Simulation summary

rev-vdW-DF2 run on trigonal Se (P3121) (remark: doubtful: it relaxed to a cell whose proportions differ from the given one's by over 8%) finished: unit-cell volume (3 atoms) = 75.65 Å³